Compound	Space group	Case	Theory	Result
Cs2Cu2HgCl6	C2/m	-	r2SCAN+rVV10	electron mass (along b) 0.22 m_e; electron mass (at 13° from the normal to the ab plane) 0.33 m_e; electron mass (at 13° from a) 0.40 m_e
Ca2Au3GaAl4	P-4m2	(112) facet, terminated by AuAl over Ca2AuGaAl2	r²SCAN	outer atoms move out from slab middle (Al) -0.16 Å; outer atoms move out from slab middle (Au) -0.31 Å